Simulation summary

Task: estimate the PBEsol result for W3TaGeSi7 in P4mm, tetragonal.
Answer: calculated density 10.06 g/cm³, average distance from each atom to its closest neighbor 2.611 Å, length of lattice vector a 3.223 Å, unit-cell parameter c 15.91 Å and avg. NN distance at the Ta site (10 neighbors) 2.686 Å